Simulation summary

Y2CuZn [Fm-3m]
functional: DFT-r2SCAN
spectral position of the reflectivity minimum: 420 nm
minimum reflectance of the dip: 36 %

trigonal As2 Ca1 Pd2 Sr1 [#164]
functional: DFT-r2SCAN
spectral position of the reflectivity minimum: 660 nm
minimum reflectance of the dip: 32 %

hexagonal C2 Ge1 Ta4 Zn1 [#187]
functional: DFT-r2SCAN
spectral position of the reflectivity minimum: 460 nm
minimum reflectance of the dip: 43 %

YZr2Ru3 [P4/mmm]
functional: DFT-r2SCAN
spectral position of the reflectivity minimum: 490 nm
minimum reflectance of the dip: 43 %

tetragonal Al1 B2 Ru2 [#139]
functional: DFT-r2SCAN
spectral position of the reflectivity minimum: 720 nm
minimum reflectance of the dip: 23 %

tetragonal Mn4 Ti1 V5 [#123]
functional: DFT-r2SCAN
spectral position of the reflectivity minimum: 580 nm
minimum reflectance of the dip: 48 %

orthorhombic Ru1 Sc1 Y2 [#62]
functional: DFT-r2SCAN
spectral position of the reflectivity minimum: 560 nm
minimum reflectance of the dip: 51 %

Ba4AgZr3O12 [Im-3m]
functional: DFT-r2SCAN
spectral position of the reflectivity minimum: 530 nm
minimum reflectance of the dip: 6 %

orthorhombic Ru1 Sc1 Sn1 [#63]
functional: DFT-r2SCAN
spectral position of the reflectivity minimum: 390 nm
minimum reflectance of the dip: 47 %

CaHfBi2 [R-3m]
functional: r²SCAN+rVV10
spectral position of the reflectivity minimum: 560 nm
minimum reflectance of the dip: 33 %

rhombohedral Ag4 Eu1 Sb2 [#166]
functional: DFT-r2SCAN
spectral position of the reflectivity minimum: 430 nm
minimum reflectance of the dip: 43 %

monoclinic Ba2 Cu1 Pt1 [#11]
functional: DFT-r2SCAN
spectral position of the reflectivity minimum: 470 nm
minimum reflectance of the dip: 38 %

trigonal Co2 La6 Rh1 [#162]
functional: r²SCAN+rVV10
spectral position of the reflectivity minimum: 600 nm
minimum reflectance of the dip: 50 %